Computed values

compound & symmetry & case & theory & Sn Mössbauer isomer shift with respect to CaSnO₃ or SnO₂ [mm/s] & quadrupole splitting ΔEQ of Sn [mm/s] & electric field gradient (EFG) Vzz at tin nuclei [×10²¹ V/m²] & electric field gradient asymmetry η at the tin nucleus \\
\hline
Na4SnSi2Se6 & C2 & 119Sn Mössbauer spectrum & r2SCAN & 4.03 & 0.05 & -0.55 & 0.53 \\
CaIr3Sn2 & P6/mmm & 119Sn Mössbauer spectrum & r2SCAN & 1.42 & 1.24 & -15.0 & 0.00 \\
InGa2SnS6 & C2/c & 119Sn Mössbauer spectrum & r2SCAN & 2.64 & 0.23 & -2.66 & 0.44 \\
TlYSnBr6 & P-31c & 119Sn Mössbauer spectrum & r2SCAN+rVV10 & 4.23 & -0.07 & 0.80 & 0.00 \\